Mg₅BiSb₂ in Immm, #71; r2SCAN+rVV10; unscreened plasma energy of free electrons 3.03 eV; least unscreened plasma energy over polarisations 2.65 eV; lowest plasmon 13.59 eV; sunlight absorbed by an opaque piece 53 %; daylight through a 10 nm film 28 %; width of hyperbolic range 0.00 eV
YPt₂In₂ in P3̄m1, #164; r²SCAN; unscreened plasma energy of free electrons 4.89 eV; least unscreened plasma energy over polarisations 4.30 eV; lowest plasmon 11.45 eV; plasmonic quality −ε1/ε2 at 633 nm 0.03; sunlight absorbed by an opaque piece 45 %; daylight through a 10 nm film 22 %
Ca₆Mg₂O in Fm3̄m, #225; r²SCAN; unscreened plasma energy of free electrons 3.09 eV; lowest plasmon 8.27 eV; plasmonic quality −ε1/ε2 at 633 nm 0.76; sunlight absorbed by an opaque piece 36 %; daylight through a 10 nm film 48 %; mean interband ε2 from 800 to 2500 nm 21
VMo₅B₄ in P4/m, #83; r²SCAN; unscreened plasma energy of free electrons 5.01 eV; least unscreened plasma energy over polarisations 3.79 eV; plasmonic quality −ε1/ε2 at 633 nm 0.19; sunlight absorbed by an opaque piece 37 %; daylight through a 10 nm film 21 %; width of hyperbolic range 0.00 eV
ZrFe₄Rh in F4̄3m, #216; r²SCAN; unscreened plasma energy of free electrons 3.21 eV; lowest plasmon 9.48 eV; plasmonic quality −ε1/ε2 at 633 nm 0.24; sunlight absorbed by an opaque piece 38 %; daylight through a 10 nm film 19 %; mean interband ε2 from 800 to 2500 nm 47
Mg₅Pt₆Ge in Cmmm, #65; r²SCAN; unscreened plasma energy of free electrons 6.10 eV; least unscreened plasma energy over polarisations 5.12 eV; lowest plasmon 17.69 eV; plasmonic quality −ε1/ε2 at 633 nm 0.39; sunlight absorbed by an opaque piece 35 %; daylight through a 10 nm film 29 %
YPdAl₆ in P4/mmm, #123; r²SCAN; unscreened plasma energy of free electrons 4.27 eV; lowest plasmon 15.16 eV; plasmonic quality −ε1/ε2 at 633 nm 0.06; sunlight absorbed by an opaque piece 39 %; daylight through a 10 nm film 17 %; width of hyperbolic range 0.00 eV
YIr₄Si₂ in P4₂/mnm, #136; r²SCAN; unscreened plasma energy of free electrons 3.72 eV; least unscreened plasma energy over polarisations 3.03 eV; lowest plasmon 21.54 eV; sunlight absorbed by an opaque piece 45 %; daylight through a 10 nm film 18 %; width of hyperbolic range 0.00 eV
TaNb₂Mn in P4/mmm, #123; r²SCAN; unscreened plasma energy of free electrons 5.22 eV; least unscreened plasma energy over polarisations 3.66 eV; lowest plasmon 20.57 eV; plasmonic quality −ε1/ε2 at 633 nm 0.29; sunlight absorbed by an opaque piece 34 %; daylight through a 10 nm film 20 %
CaPtCuSi₂ in I4̄m2, #119; r²SCAN; unscreened plasma energy of free electrons 5.46 eV; least unscreened plasma energy over polarisations 5.32 eV; lowest plasmon 16.26 eV; plasmonic quality −ε1/ε2 at 633 nm 0.59; sunlight absorbed by an opaque piece 39 %; daylight through a 10 nm film 46 %
Mg2ZrAl in P4/mmm; r²SCAN; unscreened plasma energy of free electrons 4.33 eV; least unscreened plasma energy over polarisations 3.61 eV; lowest plasmon 13.90 eV; sunlight absorbed by an opaque piece 46 %; daylight through a 10 nm film 26 %; width of hyperbolic range 0.00 eV
Ti4CSb2P in P-3m1; r²SCAN; unscreened plasma energy of free electrons 2.99 eV; least unscreened plasma energy over polarisations 2.66 eV; lowest plasmon 18.57 eV; plasmonic quality −ε1/ε2 at 633 nm 0.17; sunlight absorbed by an opaque piece 45 %; daylight through a 10 nm film 31 %
PrMgSi₂ in I4₁/amd, #141; r²SCAN; unscreened plasma energy of free electrons 3.12 eV; least unscreened plasma energy over polarisations 2.00 eV; lowest plasmon 14.73 eV; sunlight absorbed by an opaque piece 45 %; daylight through a 10 nm film 21 %; width of hyperbolic range 0.00 eV
Pd7Cu4Zn in P-3m1; r²SCAN; unscreened plasma energy of free electrons 4.23 eV; least unscreened plasma energy over polarisations 3.88 eV; plasmonic quality −ε1/ε2 at 633 nm 0.50; sunlight absorbed by an opaque piece 35 %; daylight through a 10 nm film 27 %; width of hyperbolic range 0.00 eV
La₅Ir₂Ge in I4/mcm, #140; r²SCAN; unscreened plasma energy of free electrons 2.44 eV; least unscreened plasma energy over polarisations 1.89 eV; lowest plasmon 11.43 eV; sunlight absorbed by an opaque piece 42 %; daylight through a 10 nm film 23 %; width of hyperbolic range 0.00 eV
MnN in P6₃/mmc, #194; r²SCAN; unscreened plasma energy of free electrons 3.35 eV; lowest plasmon 10.82 eV; sunlight absorbed by an opaque piece 49 %; daylight through a 10 nm film 34 %; mean interband ε2 from 800 to 2500 nm 27
ScZr₃Nb in P1̄, #2; r²SCAN; unscreened plasma energy of free electrons 2.46 eV; least unscreened plasma energy over polarisations 2.19 eV; lowest plasmon 16.21 eV; plasmonic quality −ε1/ε2 at 633 nm 0.14; sunlight absorbed by an opaque piece 37 %; daylight through a 10 nm film 20 %
FeGa4Al in I4/mcm; r²SCAN; unscreened plasma energy of free electrons 4.09 eV; least unscreened plasma energy over polarisations 3.61 eV; lowest plasmon 14.94 eV; sunlight absorbed by an opaque piece 38 %; daylight through a 10 nm film 13 %; width of hyperbolic range 0.00 eV
Am₂Ta₂O₇ in Fd3̄m, #227; r²SCAN; unscreened plasma energy of free electrons 0.90 eV; sunlight absorbed by an opaque piece 78 %; daylight through a 10 nm film 81 %; mean interband ε2 from 800 to 2500 nm 7.3
Ru₃Al₂B₂ in Cmmm, #65; r²SCAN; unscreened plasma energy of free electrons 4.02 eV; least unscreened plasma energy over polarisations 3.13 eV; sunlight absorbed by an opaque piece 49 %; daylight through a 10 nm film 30 %; mean interband ε2 from 800 to 2500 nm 25
Ir₃PtGe₄ in Pm, #6; r²SCAN; unscreened plasma energy of free electrons 4.02 eV; least unscreened plasma energy over polarisations 2.39 eV; lowest plasmon 20.95 eV; sunlight absorbed by an opaque piece 53 %; daylight through a 10 nm film 26 %; width of hyperbolic range 0.06 eV
SrZn₂Ge₂ in I4/mmm, #139; r²SCAN; unscreened plasma energy of free electrons 6.95 eV; least unscreened plasma energy over polarisations 4.40 eV; lowest plasmon 13.26 eV; plasmonic quality −ε1/ε2 at 633 nm 0.71; sunlight absorbed by an opaque piece 33 %
HfZrRhCu in Amm2, #38; r²SCAN; unscreened plasma energy of free electrons 3.12 eV; least unscreened plasma energy over polarisations 2.99 eV; lowest plasmon 14.64 eV; plasmonic quality −ε1/ε2 at 633 nm 0.14; sunlight absorbed by an opaque piece 41 %; daylight through a 10 nm film 27 %
MnCo₅ in Cmmm, #65; r²SCAN; unscreened plasma energy of free electrons 6.35 eV; least unscreened plasma energy over polarisations 5.88 eV; lowest plasmon 15.53 eV; sunlight absorbed by an opaque piece 35 %; daylight through a 10 nm film 20 %; width of hyperbolic range 0.00 eV
MgRhIn5 in P4/mmm; r²SCAN; unscreened plasma energy of free electrons 6.13 eV; least unscreened plasma energy over polarisations 5.86 eV; lowest plasmon 11.80 eV; plasmonic quality −ε1/ε2 at 633 nm 0.81; sunlight absorbed by an opaque piece 25 %; daylight through a 10 nm film 17 %
VB in I4₁/amd, #141; r²SCAN; unscreened plasma energy of free electrons 3.87 eV; least unscreened plasma energy over polarisations 3.81 eV; sunlight absorbed by an opaque piece 43 %; daylight through a 10 nm film 20 %; width of hyperbolic range 0.00 eV; mean interband ε2 from 800 to 2500 nm 40
La₂MgSn₉ in P4/mmm, #123; r²SCAN; unscreened plasma energy of free electrons 5.47 eV; lowest plasmon 13.32 eV; plasmonic quality −ε1/ε2 at 633 nm 1.1; sunlight absorbed by an opaque piece 21 %; daylight through a 10 nm film 18 %; width of hyperbolic range 0.00 eV
Ni₇AlSi₂ in I4/mmm, #139; r²SCAN; unscreened plasma energy of free electrons 3.57 eV; least unscreened plasma energy over polarisations 3.36 eV; lowest plasmon 18.19 eV; plasmonic quality −ε1/ε2 at 633 nm 0.55; sunlight absorbed by an opaque piece 36 %; daylight through a 10 nm film 28 %
AcRhSiN in P4/nmm, #129; r²SCAN; unscreened plasma energy of free electrons 3.86 eV; least unscreened plasma energy over polarisations 3.72 eV; lowest plasmon 15.05 eV; sunlight absorbed by an opaque piece 61 %; daylight through a 10 nm film 59 %; width of hyperbolic range 0.00 eV
Li2PtAl in F-43m; r²SCAN; unscreened plasma energy of free electrons 7.56 eV; lowest plasmon 7.74 eV; plasmonic quality −ε1/ε2 at 633 nm 2.5; sunlight absorbed by an opaque piece 20 %; daylight through a 10 nm film 42 %; mean interband ε2 from 800 to 2500 nm 24
Ta₄ZnGeC₂ in P6̄m2, #187; r²SCAN; unscreened plasma energy of free electrons 3.18 eV; least unscreened plasma energy over polarisations 2.95 eV; lowest plasmon 21.45 eV; sunlight absorbed by an opaque piece 43 %; daylight through a 10 nm film 25 %; width of hyperbolic range 0.00 eV
ZnIn2 in I4/mcm; r²SCAN; unscreened plasma energy of free electrons 8.94 eV; least unscreened plasma energy over polarisations 8.87 eV; lowest plasmon 11.33 eV; plasmonic quality −ε1/ε2 at 633 nm 2.4; sunlight absorbed by an opaque piece 10 %; daylight through a 10 nm film 13 %